Simulation summary

formula  space group  system  functional  remark  result
CaC18 (calcium carbide)  P-62m  -  r2SCAN+rVV10  -  bare Drude plasma energy 4.42 eV; minimum Drude plasma frequency over polarization directions 0.27 eV; lowest-energy plasmon 6.30 eV; negative of the ratio of the real to the imaginary part of the permittivity at 633 nm 0.71; solar absorptance α_s (opaque) 50 %; luminous transmittance of a 10 nm thick film 80 %
MgCdCo2Ni2In2  P-4m2  1 + 1 superlattice  DFT (PBEsol)  -  crystal density 8.749 g cm⁻³; average distance from each atom to its closest neighbor 2.640 Å; lattice parameter a 4.308 Å; c-axis length 6.152 Å; average distance d_avg from Mg to the 8 nearest atoms 2.636 Å; average distance d_avg from Cd to the 8 nearest atoms 2.658 Å
TaV2Ga  P4/mmm  -  DFT (PBEsol)  without LO-TO splitting  top zone-centre optical mode 272 1/cm
CaNi0.25Fe0.75Si2O6  C2/c  random solid solution  r2SCAN+U  -  mixing energy 0.6 meV per atom; mixing enthalpy interaction parameter 0.031 eV per shared site; crystal density 3.69 g cm⁻³; volume expansion relative to Vegard's rule 0.0 %
Sr2LaAu3 intermetallic  Cmmm  -  r2SCAN meta-GGA  -  wavelength of the reflectance dip 440 nm; reflectance R(λ_dip) 16 %
NaSeO4  P-1  -  HSE06 hybrid DFT  -  strong-absorption onset (α = 10 μm⁻¹) 6.513 eV; optical reflectance for 589 nm light 5.480 %; refractive index at 589 nm 1.611; imaginary refractive index (589 nm) 0.000; refractive index at 193 nm 2.013; imaginary refractive index (193 nm) 0.111
ferroselite (FeSe2)  -  O_Se center  r2SCAN with HSE06 band edges  further charges may be stable  no-phonon line energy for hole trapping by the defect in charge state -1 0.91 eV; Franck–Condon relaxation energy on hole trapping by the -1 charge state 0.14 eV; average phonon energy ⟨ħω⟩ for hole trapping at a defect of charge -1 29 meV; Huang–Rhys factor (lower bound) for hole capture in the -1 charge state 4.9; classical barrier ΔE_b for non-radiative hole capture in the -1 charge state 1.03 eV; peak emission energy E_em for hole capture at charge -1 (if radiative) 0.77 eV
Sr2AuIn2 intermetallic  C2/m  -  r2SCAN meta-GGA  -  atomic volume 30.3 A^3/atom
FrLuPo2  R-3m  -  r2SCAN+rVV10  -  average atomic basin volume of francium from Bader analysis 44.6 Å^3; average atomic basin volume of lutetium from Bader analysis 17.1 Å^3; average atomic basin volume of polonium from Bader analysis 51.0 Å^3
K2IrCuH6  P-3m1  -  r2SCAN meta-GGA  -  mean Bader charge on potassium atoms 0.82 e; mean Bader charge on iridium atoms 0.05 e; mean Bader charge on copper atoms 0.35 e; mean Bader charge on hydrogen atoms -0.34 e
LuGe2  Cmcm  -  r2SCAN meta-GGA  -  V_zz at the Lu nucleus -4.07 ×10²¹ V/m²; EFG asymmetry parameter η at the Lu site 0.59; magnitude of C_Q(Lu) 343 MHz; highest ν_NQR(Lu) 70.9 MHz
Ag3GeF7  Cm  -  r2SCAN meta-GGA  -  refractive index n for polarisation along θ = 66° from z, φ = 0° from x 1.640; index of refraction for b-polarized light 1.708; refractive index n for polarisation along θ = 24° from z, φ = 180° from x 1.761
Y4Si3 (yttrium silicide)  I-43d  (2 1 1) slab, terminated by a half-occupied layer of Y, with Y and Si beneath  r2SCAN meta-GGA  -  mean surface excess energy per unit area 1.38 J/m²; half the trace of the mean surface stress tensor (tensile positive) 0.6 N/m
Sr3Ag2Au4 intermetallic  C2/m  -  r2SCAN meta-GGA  -  imaginary part of the dielectric constant due to interband transitions at 3 eV 5.5; imaginary part of the dielectric constant due to interband transitions at 5 eV 4.4
V3Co6Zn2Ga intermetallic  Immm  -  DFT (PBEsol)  -  average DOS within approximately ±0.4 eV of the Fermi level 0.782 states/eV per atom; spin polarisation near the Fermi level 41.86 %; Voigt–Reuss–Hill shear modulus 79.95 GPa; Hill-averaged Young's modulus 214.3 GPa; maximum zone-centre vibrational frequency of the computational cell 283.2 1/cm; maximum site-projected spin moment 0.727 μB
YZr2Zn3 intermetallic  P4/mmm  -  r2SCAN meta-GGA  -  ρλ figure of merit along the worst transport axis 23.9 ×10⁻¹⁶ Ω m²
Rb3Li2PbCl9 (rubidium lithium lead chloride)  P-3m1  -  r2SCAN+rVV10 shifted to the HSE06 gap  -  calculated offset of the absorption onset above the band gap 0.66 eV; direct absorption onset at α = 10 μm⁻¹ 2.76 eV; direct absorption coefficient at 589 nm 0.31 per μm; ideal solar conversion efficiency of a 0.5 micron thick PV cell without phonon-assisted absorption 13.8 %
BiB2O4F  P32  (0001) slab, O-terminated, with 2 O beneath, from the bulk band edges  r2SCAN meta-GGA  -  surface ionization potential 6.65 eV
PbNb6S8  P-3  -  r2SCAN meta-GGA  -  magnetic moment 0.00 Bohr magnetons per atom
Mg2InN (magnesium indium nitride)  P63/mmc  -  r2SCAN+rVV10  -  magnetic moment 0.00 Bohr magnetons per atom
Pb3TiO5  P21  -  r2SCAN meta-GGA  signs depend on the cell's orientation  SHG coefficient d22 -6.94 pm/V; SHG coefficient d23 4.25 pm/V; SHG coefficient d16 2.86 pm/V; SHG coefficient d14 1.04 pm/V
BaSr3Ti4O12  I4mm  -  r2SCAN meta-GGA  -  Kurtz–Perry effective second-harmonic generation coefficient d_KP 9.71 pm/V; max. d_SHG (all polarizations parallel) 13.3 pm/V; Miller's delta 0.105 pm/V
LuNi5 intermetallic  P6/mmm  -  r2SCAN meta-GGA  -  optical dielectric constant (real part, 633 nm) -6.2; absorptive part ε_2 of the complex permittivity for 633 nm light 21
Ca2AgSb2 (calcium silver antimonide)  C2/m  -  r2SCAN+rVV10  -  average atomic basin volume of calcium from Bader analysis 15.3 Å^3; average atomic basin volume of silver from Bader analysis 24.4 Å^3; average atomic basin volume of antimony from Bader analysis 40.0 Å^3